First-principles data

At the DFT-LDA level, orthorhombic vanadium iridium silicide (VIrSi₂) (Pmc2₁, #26) shows a cell volume (8 atoms) of 104.2 Å³ and a volume per atom of 13.02 Å³.
According to PET-MAD-S 1.6 (machine-learned potential), tetragonal Ba₂SH₂ (I4/mmm, #139) has a cell volume V (10 atoms) of 227.8 Å³ and a volume per atom of 22.78 Å³.
At the GGA-PBEsol level, orthorhombic Al-In compound Al₃In₅ (Amm2, #38) shows a conventional cell volume of 359.4 Å³, a number of atoms in the cell of 16 and a volume per atom of 22.46 Å³.
At the PBE+U level, GeCr2O4 (I212121) shows a unit cell volume (Z = 8) of 690.5 Å³.